Simulation summary

barium tin antimonide (Ba2SnSb2) (Cmc21) was studied in r2SCAN+rVV10, where its theoretical SOC-corrected minimum direct gap equals 0.65 eV.

Within r2SCAN, NaLi3ZnTeO6 (C2) is found to have a theoretical SOC-corrected minimum direct gap of 3.60 eV.

Sr6PN2I3 (C2/m) was studied in r2SCAN+rVV10, where its theoretical SOC-corrected minimum direct gap equals 2.08 eV.

AgHg2GaF8 (C2/m) was studied in r2SCAN, where its theoretical SOC-corrected minimum direct gap equals 0.59 eV.